- ordered In0.6Al0.4As0.2P0.8 (Cm): GFN1-xTB (tight binding) volume of the conventional unit cell (20 atoms) 480.5 Å³, volume per atom 24.03 Å³
- Y2NBi (P4/nmm): hybrid DFT (HSE06) cell volume V 186.0 Å³, number of formula units Z 2
- ordered AlAs0.5P0.5 (P-4m2): vdW-DF-C09 cell volume 88.62 Å³, number of atoms in the cell 4
- Co12Y2P7 (P-6): DFT (r2SCAN) unit cell volume (21 atoms) 249.3 Å³
- ordered Sn2SiSe1.5S2.5 (P1): r²SCAN+rVV10 cell volume V 355.7 Å³, number of atoms in the cell 14
- Sn3ScC3N (Pm): DFT (LDA) cell volume V (8 atoms) 120.1 Å³
- Sc2CaO4 (Pnma): DFT (r2SCAN) unit-cell volume 328.7 Å³, number of formula units Z 4
- NaCs2SbSe4 (I-42m): DFT (r2SCAN) volume of the conventional unit cell 574.6 Å³, number of atoms in the cell 16
- ZrSnW2N6 (C2/c): r²SCAN+rVV10 unit cell volume (Z = 4) 586.4 Å³
- cubic antiperovskite Sr3SiO (Pm-3m): revTPSS cell volume V 128.3 Å³, number of atoms in the cell 5
- beta-K2SO4-type Ba2SiO4: HSEsol cell volume V (Z = 4) 432.9 Å³, volume per atom 15.46 Å³
- Cs2SnI6 (Fm-3m): DFT-PBE unit cell volume (36 atoms) 1747 Å³
- MnCoMg2O5 (Ima2): PBE+U unit cell volume (36 atoms) 382.0 Å³
- Zn4MgSSe4 (R3m): DFT (r2SCAN) unit cell volume (hexagonal axes) 682.3 Å³, number of formula units Z 3
- AlHf4C2As (P-6m2): MACE-MPA-0 (machine-learned potential) unit-cell volume (Z = 1) 130.0 Å³
- PaCI (C2/m): r²SCAN+rVV10 unit cell volume 290.8 Å³, number of atoms in the cell 12, volume per atom 24.23 Å³
- AlTe (R3m): rev-vdW-DF2 unit cell volume (hexagonal axes, Z = 6) 375.5 Å³
- InAg4 (I4/m): DFT (r2SCAN) unit cell volume (Z = 2) 181.4 Å³
- TeS2 (P-3): r²SCAN+rVV10 cell volume V 229.9 Å³, number of atoms in the cell 9
- AlY3B (Pm-3m): DFT-PBEsol volume of the unit cell (Z = 1) 121.5 Å³
- NbTa2N3 (P-6m2): DFT (r2SCAN) conventional cell volume 64.80 Å³, number of atoms in the cell 6
- chalcopyrite SnZnAs2: rev-vdW-DF2 unit cell volume 412.5 Å³, number of atoms in the cell 16
- In2B2N3P (Amm2): PET-OMAD-S (machine-learned potential) (remark: doubtful: it relaxed to a cell whose proportions differ from the given one's by over 8%) volume of the unit cell 202.8 Å³, number of formula units Z 2
- ordered CuGa0.5Al0.5O2 (P2/m): MACE-MPA-0+D3(BJ) (machine-learned potential) volume of the unit cell (8 atoms) 84.92 Å³